crystal; symmetry; theory; result
Ag2SiSe3; #8; PBEsol; "volume of the conventional unit cell 288.5 Å³; number of atoms in the cell 12"
Al3GaB2P6; #6; PBE; "volume of the conventional unit cell 210.7 Å³; number of formula units Z 1"